{"compound": "trigonal erbium oxysulfide (Er2O2S)", "space_group": "P-3m1", "method": "DFT-r2SCAN", "remark": "4f levels left out", "computed electronic band gap [eV]": 3.44}